Computed values

According to N12-SX, BrCl₃CsGeRb (No. 38) (remark: doubtful: it includes the strain energy of another functional's geometry) has an alloy formation enthalpy from the I4mm parent compounds Cs₂GeCl₃Br and Rb₂GeCl₃Br of 2.116 meV/atom.

At the r2SCAN with HSE06 band edges level, a Ge atom occupying a P lattice site (Ge_P) in BaP₂Si₂ (No. 105) (in the growth that favours it most) shows a ΔEf(q = +1) with the Fermi energy at the VBM of 1.30 eV, a ΔEf(q = 0) with the Fermi energy at the VBM of 1.16 eV and a ΔEf(q = -1) with the Fermi energy at the VBM of 1.77 eV.

At the r2SCAN+U level, Hf₂NiO₆Sr (No. 63) shows a computed VBM–CBM gap of 3.83 eV.

According to r2SCAN+U, NaLi2MnO4 (Pmn21) has a mean local plus induced spin moment per Mn atom of 2 Bohr magnetons.

According to r2SCAN+SOC, BiCaSe₄Y (No. 10) has a S (undoped, highest-σ direction, 600 K) of -571 μV K⁻¹, a S (undoped, highest-σ direction, 900 K) of -392 μV K⁻¹, a 600 K undoped thermopower along the axis of second-highest σ of -438 μV K⁻¹, a 900 K undoped thermopower along the axis of second-highest σ of -359 μV K⁻¹, an intrinsic thermopower along the third most conductive direction at 600 K of 1111 μV K⁻¹ and an intrinsic thermopower along the third most conductive direction at 900 K of 850 μV K⁻¹.

At the PET-OMAD-S (machine-learned potential) level, NOV₁₆ (No. 65) shows a G_VRH of 57.41 GPa, a polycrystalline Young's modulus (Hill) of 156.8 GPa, an ω_max(Γ) of the simulation cell of 710.7 cm-1, an alloy formation enthalpy from the P42/mnm parent compounds V₈O and V₈N of -0.032 meV/atom, a VRH Poisson's ratio of 0.365 and a polycrystalline longitudinal sound velocity of 6.497 km/s.

According to r2SCAN+SOC, PtSiS (Pca21) has an intrinsic S at 900 K of -225 μV K⁻¹.

At the DFT (r2SCAN) level, CuTiVS4 (Pmma) shows a V magnetic moment of 1.65 Bohr magnetons.

At the PET-OMat-S (machine-learned potential) level, Al3NbMo4 (P4/mmm) shows a volume of 15.9 A^3/atom.

At the DFT (r2SCAN) level, La4NiGa (C2/c) shows a ⟨q_Bader⟩(La) of 0.77 e, a ⟨q_Bader⟩(Ni) of -1.37 e and a ⟨q_Bader⟩(Ga) of -1.69 e.

According to hybrid DFT (HSE06), distrontium stannate (110) (No. 138) (outermost layer Sr₂SnO₄, subsurface O, from the bulk band edges) has a surface electron affinity of 1.06 eV.

At the DFT (r2SCAN) level, Cs2MgH4 (I4/mmm) shows an αe of 1.49, a conduction-band polaron binding energy of 151 meV, a polaronic electron mass of 0.60 m0, a Fröhlich polaron coupling constant for holes of 2.51 and a hole-polaron binding energy Eb of 257 meV.